Simulation summary

At the BLYP level, Fe₄Ni in #166 shows a total spin moment of 11.08 μB per formula unit.
At the r²SCAN level, NiPtSi₂ in #11 shows a magnetic moment of 0.00 μB per formula unit.
According to r²SCANh, AgF₆FeLi in #102 has a net magnetic moment per formula unit of 4.00 μB.
According to r²SCAN+U, NiZrO3 in R-3 has a magnetic moment of 0.00 μB/formula unit.
At the r²SCAN level, CaNi₈Zn₁₄ in #12 shows a magnetic moment of 0.00 μB/formula unit.
According to r²SCAN, InKP₂Sn in #160 has a net moment per formula unit of 0.00 μB.
According to r²SCAN+rVV10, W3VTe8 in P-6m2 (remark: another spin order may be lower) has a total magnetic moment of 1.00 μB/formula unit.
According to HSE, Ba₂RuS₆Sr in #87 has a magnetic moment of 0.00 μB per formula unit.
At the r²SCAN level, EuHI₂O in #11 (remark: the magnetic order is undecided) shows a net magnetic moment per formula unit of 6.0 μB.
According to GGA-PBEsol, FeMnNi₃Pd₂Pt in #6 (remark: another spin order may be lower) has a net moment of 9.37 μB/formula unit.
According to r²SCAN, Ga₃LiO₅ in #12 has a magnetic moment of 0.00 μB per formula unit.
According to r²SCAN, Au₂Ga₃Pd in #26 has a total magnetic moment per formula unit of 0.00 μB.
According to r²SCAN+rVV10, C₃F₂K₂O₉Pb₃ in #194 has a net moment per formula unit of 0.00 μB.
At the r²SCAN+rVV10 level, CsF₅MgPd in #74 shows a net moment of 0.00 μB per formula unit.
At the r²SCAN level, O₅TaV in #63 shows a total magnetic moment per formula unit of 0.00 μB.
At the r²SCAN level, Sc3CoGa3 in C2/m shows a magnetic moment per formula unit of 0.00 μB.
According to r²SCAN+rVV10, BaRh₂Sb₂ in #15 has a total spin moment of 0.00 μB/formula unit.
At the r²SCAN level, Ga₅Ge₃ in #215 shows a total magnetic moment of 0.00 μB per formula unit.
According to r²SCAN, Sc3ZrSi4 in Pmm2 has a magnetic moment per formula unit of 0.00 μB.
At the r²SCAN level, Ba₃Lu₄O₉ in #155 shows a total magnetic moment of 0.00 μB/formula unit.
According to HSE, AlCNSi in #156 has a total magnetic moment of 0.00 μB per formula unit.
According to r²SCAN, AcAlSi in #74 has a net moment per formula unit of 0.00 μB.
According to r²SCAN, AuCr₂FeO₄ in #12 (remark: another spin order may be lower) has a total spin moment of 9.10 μB/formula unit.
According to r²SCAN, CdP₂Si in #122 has a total spin moment of 0.00 μB per formula unit.
According to HSE, AlO₃Ti in #62 (remark: other calculations of this phase find no net moment) has a net moment of 1.0 μB per formula unit.
According to r²SCAN, Hf₂O₈TiV in #44 (remark: another spin order may be lower) has a magnetic moment of 1.00 μB/formula unit.
According to r²SCAN+D3(BJ), Ba₂O₉SrV₃ in #164 (remark: another spin order may be lower) has a total magnetic moment of 3.0 μB per formula unit.
According to GGA-PBE, Cu₂RbSe₄Ta in #40 has a magnetic moment per formula unit of 0.00 μB.
According to HSE, CaHfO₈Ta₂ in #15 has a magnetic moment per formula unit of 0.00 μB.
According to optB86b-vdW, BrNaPbSe in #129 has a total magnetic moment of 0.00 μB/formula unit.
According to r²SCAN, NW in #221 has a magnetic moment of 0.00 μB per formula unit.
According to r²SCAN, Co₅O₈ in #216 has a magnetic moment per formula unit of 5.00 μB.